Crystal	Symmetry	Functional	Remark	Result
C3Hf2Nb2	R3m, #160	GGA-PBEsol	-	unit-cell volume (hexagonal axes) 272.8 Å³; number of formula units Z 3
CuPt2Sc	I4/mmm, #139	r²SCAN	-	unit cell volume (Z = 2) 121.9 Å³; volume per atom 15.24 Å³
Al2GaP3	P3m1, #156	GGA-PBEsol	-	unit cell volume 122.1 Å³; number of atoms in the cell 6
F6PTl	C2/c, #15	r²SCAN+rVV10	-	cell volume V (32 atoms) 453.4 Å³
ordered Sn0.5Si0.5S2	P-4m2, #115	LDA	-	unit cell volume (6 atoms) 130.3 Å³
InRu4Ti3	R-3m, #166	r²SCAN	-	volume of the conventional unit cell (hexagonal axes) 357.1 Å³; number of formula units Z 3
MnSn2	I4/mcm, #140	r²SCAN	-	unit cell volume 252.8 Å³; number of formula units Z 4
Au3Cu	P21/m, #11	r²SCAN	-	volume of the conventional unit cell 258.5 Å³; number of formula units Z 4
NiPd2Sc6Zn3	Cmmm, #65	HSE06	-	volume of the unit cell (24 atoms) 433.5 Å³
η2-AlCu	C2/m	MACE-MPA-0 (machine-learned potential)	-	unit-cell volume (Z = 10) 280.7 Å³
CoSb2W	P63/mmc, #194	LDA	-	unit cell volume (Z = 2) 141.5 Å³
KS2Ta	P63/mmc, #194	r²SCAN	-	volume of the conventional unit cell 158.5 Å³; number of formula units Z 2
Ba3IrO6	C2/m, #12	HSE06	not the ground state	unit-cell volume 333.8 Å³; number of formula units Z 2
Ca2In2O5	Ima2	r²SCAN	-	unit cell volume 510.0 Å³; number of atoms in the cell 36
In2S3	R-3c	GGA-PBE	-	volume of the conventional unit cell (hexagonal axes, 30 atoms) 687.4 Å³
Bi2Co3P2	C2/m, #12	GGA-PBE	-	unit cell volume 494.4 Å³; number of atoms in the cell 28; volume per atom 17.66 Å³
AgInMnS3	P1, #1	N12	-	cell volume V 133.8 Å³; number of atoms in the cell 6
Hf3Sc3Mn2Ru4	I4/mmm	MACE-MPA-0 (machine-learned potential)	-	conventional cell volume 402.6 Å³; number of atoms in the cell 24; volume per atom 16.78 Å³
Al3InN4	Pm-3m, #221	rSCAN	-	unit cell volume 76.39 Å³; number of formula units Z 1; volume per atom 9.549 Å³
O7TiV2	Pa-3, #205	HSE06	-	conventional cell volume (Z = 4) 624.4 Å³; volume per atom 15.61 Å³
Ge2NbSb2Zr	P4mm, #99	LDA	-	conventional cell volume (Z = 1) 116.2 Å³; volume per atom 19.37 Å³
LaRh3Ga2	P6/mmm	r²SCAN+rVV10	-	unit cell volume 103.8 Å³; number of formula units Z 1
AlCrO6Sb	P42nm, #102	r²SCAN+U	-	conventional cell volume 179.1 Å³; number of formula units Z 2
AgBr3Cs2	Pnma, #62	r²SCAN+rVV10	-	unit-cell volume 913.0 Å³; number of atoms in the cell 24
NiAs-type CuSn	-	r²SCAN+rVV10	-	conventional cell volume (Z = 2) 73.24 Å³
Co6PdRh	P-6m2, #187	r²SCAN	-	cell volume 94.17 Å³; number of atoms in the cell 8; volume per atom 11.77 Å³
Li2O	Fm-3m	GGA-PBE	-	unit cell volume 99.00 Å³; number of atoms in the cell 12; volume per atom 8.250 Å³
wurtzite GaN	-	GGA-PBEsol	-	volume of the unit cell (Z = 2) 45.49 Å³
MoZn3	Pm-3m, #221	AM05	-	unit cell volume (4 atoms) 55.08 Å³
Al4AsSb3	P3m1	r²SCAN	-	unit cell volume (8 atoms) 222.2 Å³; volume per atom 27.77 Å³
F7RbSc2	Cmmm, #65	MS0	-	unit cell volume (20 atoms) 291.3 Å³; volume per atom 14.57 Å³
Co2Sc2Se5	Cmc21	r²SCAN+rVV10	-	unit-cell volume (144 atoms) 3257 Å³